Calculated properties

Cd7ZnSe5Te3 in P3m1, neutral Cd vacancy (site 5 of 7), 48-atom cell
functional: r2SCAN
remark: doubtful: the moment doesn't fit the electron count, so bands are partly filled on this k-mesh
net spin moment of the cell: 0.667 μB
largest spin moment on one atom: 0.092 μB